Calculated properties

At the PBEsol level, Heusler LiIrGa2 shows a wavenumber of the lowest-lying optical phonon at the Brillouin zone centre (negative if imaginary) of 149.2 cm^-1, an average linear thermal expansion coefficient at 300 K of 12.81 ppm/°C, a heat-capacity-weighted average of the mode Grüneisen parameters at 300 K of 1.915, a heat capacity at 300 K under constant pressure of 94.08 J/(mol K) and an entropy at 298.15 K of 132.12 J/(mol K).

At the PBEsol level, Bi1 I1 Pb2 in #166 shows a wavenumber of the lowest-lying optical phonon at the Brillouin zone centre (negative if imaginary) of 47.76 cm^-1, an average linear thermal expansion coefficient at 300 K of 20.64 ppm/°C, a heat-capacity-weighted average of the mode Grüneisen parameters at 300 K of 1.850, a heat capacity at 300 K under constant pressure of 102.36 J/(mol K) and an entropy at 298.15 K of 236.04 J/(mol K).

According to PBEsol, N3 W1 Y1 in #11 has a wavenumber of the lowest-lying optical phonon at the Brillouin zone centre (negative if imaginary) of 75.46 cm^-1, an average linear thermal expansion coefficient at 300 K of 4.867 ppm/°C, a heat-capacity-weighted average of the mode Grüneisen parameters at 300 K of 0.650, a heat capacity at 300 K under constant pressure of 91.95 J/(mol K) and an entropy at 298.15 K of 100.40 J/(mol K).

At the PET-OMAD-S (machine-learned potential) level, As2 Cd1 in #98 shows a wavenumber of the lowest-lying optical phonon at the Brillouin zone centre (negative if imaginary) of 46.10 cm^-1, an average linear thermal expansion coefficient at 300 K of 6.949 ppm/°C, a heat-capacity-weighted average of the mode Grüneisen parameters at 300 K of 0.521, a heat capacity at 300 K under constant pressure of 71.79 J/(mol K) and an entropy at 298.15 K of 122.40 J/(mol K).

According to r2SCAN, WC-type NbN in #187 (under 2.5 GPa pressure) has a wavenumber of the lowest-lying optical phonon at the Brillouin zone centre (negative if imaginary) of 527.0 cm^-1, an average linear thermal expansion coefficient at 300 K of 4.073 ppm/°C, a linear thermal expansivity normal to the c-axis at 300 K of 4.247 ppm/°C, a linear thermal expansion coefficient parallel to the c axis at 300 K of 3.725 ppm/°C, a heat-capacity-weighted average of the mode Grüneisen parameters at 300 K of 1.495 and a heat capacity at 300 K under constant pressure of 36.50 J/(mol K). In the lab, NbN (cubic, Fm-3m) at ambient pressure shows a linear thermal expansion coefficient of 10.1 10⁻⁶/K (293 to 1273 K). In the lab, NbN (fcc, Fm-3m) at ambient pressure shows a linear thermal expansion coefficient of 10.1 10⁻⁶/K. In the lab, NbN (phase not stated) at ambient pressure shows a heat capacity of 38.99 J/(mol K) (298.15 K).

At the PET-OMAD-S (machine-learned potential) level, Mo3 V1 in #225 shows a wavenumber of the lowest-lying optical phonon at the Brillouin zone centre (negative if imaginary) of 220.6 cm^-1, an average linear thermal expansion coefficient at 300 K of 5.194 ppm/°C, a heat-capacity-weighted average of the mode Grüneisen parameters at 300 K of 1.448, a heat capacity at 300 K under constant pressure of 92.28 J/(mol K) and an entropy at 298.15 K of 108.16 J/(mol K).

At the PET-OMAD-S (machine-learned potential) level, Mo1 Si6 Ti2 in #21 shows a wavenumber of the lowest-lying optical phonon at the Brillouin zone centre (negative if imaginary) of 133.9 cm^-1, an average linear thermal expansion coefficient at 300 K of 9.327 ppm/°C, a heat-capacity-weighted average of the mode Grüneisen parameters at 300 K of 1.641, a heat capacity at 300 K under constant pressure of 196.65 J/(mol K) and an entropy at 298.15 K of 190.44 J/(mol K).

According to PBEsol, W3Ti in P4/mmm has a wavenumber of the lowest-lying optical phonon at the Brillouin zone centre (negative if imaginary) of 140.8 cm^-1, an average linear thermal expansion coefficient at 300 K of 5.410 ppm/°C, a heat-capacity-weighted average of the mode Grüneisen parameters at 300 K of 1.695, a heat capacity at 300 K under constant pressure of 96.32 J/(mol K) and an entropy at 298.15 K of 127.12 J/(mol K).

According to r2SCAN, Se2 Zr1 in #11 has a wavenumber of the lowest-lying optical phonon at the Brillouin zone centre (negative if imaginary) of 89.37 cm^-1, an average linear thermal expansion coefficient at 300 K of 10.34 ppm/°C, a heat-capacity-weighted average of the mode Grüneisen parameters at 300 K of 1.213, a heat capacity at 300 K under constant pressure of 71.97 J/(mol K) and an entropy at 298.15 K of 105.78 J/(mol K).

According to r2SCAN, Ti2MoRu in Fm-3m has a wavenumber of the lowest-lying optical phonon at the Brillouin zone centre (negative if imaginary) of 172.3 cm^-1, an average linear thermal expansion coefficient at 300 K of 7.307 ppm/°C, a heat-capacity-weighted average of the mode Grüneisen parameters at 300 K of 1.715, a heat capacity at 300 K under constant pressure of 96.00 J/(mol K) and an entropy at 298.15 K of 116.96 J/(mol K).

According to PBEsol, Al2 Cu1 Ta1 in #123 has a wavenumber of the lowest-lying optical phonon at the Brillouin zone centre (negative if imaginary) of 128.3 cm^-1, an average linear thermal expansion coefficient at 300 K of 9.533 ppm/°C, a heat-capacity-weighted average of the mode Grüneisen parameters at 300 K of 1.698, a heat capacity at 300 K under constant pressure of 92.04 J/(mol K) and an entropy at 298.15 K of 112.04 J/(mol K).

At the PBEsol level, O8 Si1 Sn3 in #12 shows a wavenumber of the lowest-lying optical phonon at the Brillouin zone centre (negative if imaginary) of 116.3 cm^-1, an average linear thermal expansion coefficient at 300 K of 4.574 ppm/°C, a heat-capacity-weighted average of the mode Grüneisen parameters at 300 K of 1.014, a heat capacity at 300 K under constant pressure of 216.0 J/(mol K) and an entropy at 298.15 K of 192.5 J/(mol K).

According to PBEsol, SrAl2C2 in P-3m1 has a wavenumber of the lowest-lying optical phonon at the Brillouin zone centre (negative if imaginary) of 142.8 cm^-1, an average linear thermal expansion coefficient at 300 K of 7.717 ppm/°C, a linear thermal expansivity normal to the c-axis at 300 K of 5.764 ppm/°C, a linear thermal expansion coefficient parallel to the c axis at 300 K of 11.62 ppm/°C, a heat-capacity-weighted average of the mode Grüneisen parameters at 300 K of 1.258 and a heat capacity at 300 K under constant pressure of 94.70 J/(mol K).

According to PET-OMAD-S (machine-learned potential), Al3 Pt5 in #65 has a wavenumber of the lowest-lying optical phonon at the Brillouin zone centre (negative if imaginary) of 44.72 cm^-1, an average linear thermal expansion coefficient at 300 K of 11.22 ppm/°C, a heat-capacity-weighted average of the mode Grüneisen parameters at 300 K of 2.618, a heat capacity at 300 K under constant pressure of 191.28 J/(mol K) and an entropy at 298.15 K of 279.60 J/(mol K).

At the r2SCAN level, PdP2 in C2/c shows a wavenumber of the lowest-lying optical phonon at the Brillouin zone centre (negative if imaginary) of 122.4 cm^-1, an average linear thermal expansion coefficient at 300 K of 5.206 ppm/°C, a heat-capacity-weighted average of the mode Grüneisen parameters at 300 K of 0.819, a heat capacity at 300 K under constant pressure of 63.27 J/(mol K) and an entropy at 298.15 K of 68.25 J/(mol K).

At the r2SCAN level, O8 Si3 Sn1 in #10 shows a wavenumber of the lowest-lying optical phonon at the Brillouin zone centre (negative if imaginary) of 181.2 cm^-1, an average linear thermal expansion coefficient at 300 K of 3.967 ppm/°C, a heat-capacity-weighted average of the mode Grüneisen parameters at 300 K of 1.159, a heat capacity at 300 K under constant pressure of 183.8 J/(mol K) and an entropy at 298.15 K of 130.6 J/(mol K).

According to PET-OMAD-S (machine-learned potential), Ba1 Ge1 Sr1 in #216 has a wavenumber of the lowest-lying optical phonon at the Brillouin zone centre (negative if imaginary) of 102.5 cm^-1, an average linear thermal expansion coefficient at 300 K of 10.18 ppm/°C, a heat-capacity-weighted average of the mode Grüneisen parameters at 300 K of 0.742, a heat capacity at 300 K under constant pressure of 74.19 J/(mol K) and an entropy at 298.15 K of 147.48 J/(mol K).

According to PET-OMAD-S (machine-learned potential), TaNi2In in Fm-3m has a wavenumber of the lowest-lying optical phonon at the Brillouin zone centre (negative if imaginary) of 137.5 cm^-1, an average linear thermal expansion coefficient at 300 K of 12.81 ppm/°C, a heat-capacity-weighted average of the mode Grüneisen parameters at 300 K of 2.539, a heat capacity at 300 K under constant pressure of 98.60 J/(mol K) and an entropy at 298.15 K of 152.16 J/(mol K).

At the PBEsol level, MgSnPAs in I212121 shows a wavenumber of the lowest-lying optical phonon at the Brillouin zone centre (negative if imaginary) of 68.58 cm^-1, an average linear thermal expansion coefficient at 300 K of 3.264 ppm/°C, a heat-capacity-weighted average of the mode Grüneisen parameters at 300 K of 0.375, a heat capacity at 300 K under constant pressure of 91.24 J/(mol K) and an entropy at 298.15 K of 129.52 J/(mol K).

At the PBEsol level, InGa2Al2As5 in I-4m2 shows a wavenumber of the lowest-lying optical phonon at the Brillouin zone centre (negative if imaginary) of 49.13 cm^-1, an average linear thermal expansion coefficient at 300 K of 4.287 ppm/°C, a heat-capacity-weighted average of the mode Grüneisen parameters at 300 K of 0.542, a heat capacity at 300 K under constant pressure of 229.6 J/(mol K) and an entropy at 298.15 K of 329.5 J/(mol K).

At the r2SCAN level, Lu1 Mg1 N1 O1 in #123 shows a wavenumber of the lowest-lying optical phonon at the Brillouin zone centre (negative if imaginary) of 110.9 cm^-1, an average linear thermal expansion coefficient at 300 K of 13.13 ppm/°C, a linear thermal expansivity normal to the c-axis at 300 K of 19.28 ppm/°C, a linear thermal expansion coefficient parallel to the c axis at 300 K of 0.839 ppm/°C, a heat-capacity-weighted average of the mode Grüneisen parameters at 300 K of 2.380 and a heat capacity at 300 K under constant pressure of 83.40 J/(mol K).

At the r2SCAN level, L12 Cu3Pt shows a wavenumber of the lowest-lying optical phonon at the Brillouin zone centre (negative if imaginary) of 141.5 cm^-1, an average linear thermal expansion coefficient at 300 K of 12.06 ppm/°C, a heat-capacity-weighted average of the mode Grüneisen parameters at 300 K of 2.159, a heat capacity at 300 K under constant pressure of 98.04 J/(mol K) and an entropy at 298.15 K of 137.60 J/(mol K).

At the PET-OMAD-S (machine-learned potential) level, tetragonal ZrOS in P4/nmm shows a wavenumber of the lowest-lying optical phonon at the Brillouin zone centre (negative if imaginary) of 163.2 cm^-1, an average linear thermal expansion coefficient at 300 K of 7.751 ppm/°C, a linear thermal expansivity normal to the c-axis at 300 K of 8.845 ppm/°C, a linear thermal expansion coefficient parallel to the c axis at 300 K of 5.562 ppm/°C, a heat-capacity-weighted average of the mode Grüneisen parameters at 300 K of 1.623 and a heat capacity at 300 K under constant pressure of 61.83 J/(mol K).

According to PET-OMAD-S (machine-learned potential), Cu6 In2 N1 in #225 has a wavenumber of the lowest-lying optical phonon at the Brillouin zone centre (negative if imaginary) of 58.25 cm^-1, an average linear thermal expansion coefficient at 300 K of 24.14 ppm/°C, a heat-capacity-weighted average of the mode Grüneisen parameters at 300 K of 2.927, a heat capacity at 300 K under constant pressure of 225.36 J/(mol K) and an entropy at 298.15 K of 345.42 J/(mol K).